Simulation summary

When MgBe2H6 (P1) is calculated with r2SCAN, the cell volume is 157.3 Å³ and the number of formula units Z is 2.
We ran r2SCAN on tetragonal Hf4FeZn (No. 123) (remark: doubtful: a missing or small moment may come from starting with too little spin, or none) and found that its cell volume is 110.7 Å³, its number of formula units Z is 1 and its volume per atom is 18.44 Å³.
We ran r²SCAN+rVV10 on orthorhombic Y5In2Te2 (No. 64) and found that its cell volume (36 atoms) is 1016 Å³.
When Mg8RuPd2 (Immm) is calculated with r2SCAN, the cell volume is 398.2 Å³, the number of formula units Z is 2 and the volume per atom is 18.10 Å³.
When orthorhombic aluminum orthotantalate (AlTaO4) (No. 65) is calculated with MACE-MPA-0 (machine-learned potential), the cell volume (Z = 2) is 127.4 Å³.
When Ba2MgS2BrCl (I4mm) is calculated with SevenNet-0 (machine-learned potential), the cell volume (14 atoms) is 418.8 Å³ and the volume per atom is 29.92 Å³.
We ran PBE on monoclinic carborundum (SiC) (No. 8) and found that its cell volume is 176.0 Å³ and its number of formula units Z is 8.
We ran PBEsol on MgSnN2 (P3m1) and found that its cell volume (Z = 1) is 56.15 Å³.
When MgHg2ZnTe4 (I-4) is calculated with PBE, the cell volume is 545.5 Å³ and the number of formula units Z is 2.
We ran PBE on tetragonal Mg2LiNi3In2 (No. 115) and found that its cell volume (Z = 1) is 123.0 Å³.
When ScHf3Zr2 (P-62m) is calculated with r2SCAN, the cell volume is 137.6 Å³ and the number of atoms in the cell is 6.
When tetragonal Dy2ScGe2 (No. 127) is calculated with r2SCAN, the cell volume is 226.7 Å³ and the number of atoms in the cell is 10.
We ran PBE on tetragonal TaNbO5 (No. 107) and found that its cell volume (Z = 2) is 268.7 Å³.
We ran PBEsol on tetragonal CrNi6Bi (No. 123) and found that its cell volume (Z = 1) is 96.44 Å³.
We ran LDA on hexagonal WMoSe2Te2 (No. 187) and found that its cell volume is 130.4 Å³, its number of atoms in the cell is 6 and its volume per atom is 21.73 Å³.
When monoclinic NaLiCd3O4 (No. 8) is calculated with HSE06, the cell volume is 255.6 Å³ and the number of formula units Z is 2.
When C6H7N3O2 (P21/c) is calculated with r²SCAN+rVV10, the cell volume (Z = 4) is 637.2 Å³.
We ran r2SCAN on monoclinic CdHg3SSeTe2 (No. 8) and found that its cell volume is 502.1 Å³ and its number of formula units Z is 2.
When orthorhombic Cu2RuS3 (No. 59) is calculated with r²SCAN+rVV10, the cell volume is 211.2 Å³, the number of atoms in the cell is 12 and the volume per atom is 17.60 Å³.
We ran PBEsol on hexagonal W5Mo2N7 (No. 187) and found that its cell volume is 140.9 Å³ and its number of atoms in the cell is 14.
When dry ice (carbon dioxide) is calculated with HSE06+D3, the cell volume is 183.7 Å³ and the number of atoms in the cell is 12.
We ran HSE12+SOC on tetragonal La12Ga3Al (No. 123) and found that its cell volume is 496.8 Å³ and its number of formula units Z is 1.
When rhombohedral Rh4Sb4SeS3 (No. 146) is calculated with HSE06, the cell volume (hexagonal axes) is 667.9 Å³ and the number of atoms in the cell is 36.
When orthorhombic Sc2MnCuPb4 (No. 38) is calculated with PBEsol, the cell volume is 347.5 Å³ and the number of atoms in the cell is 16.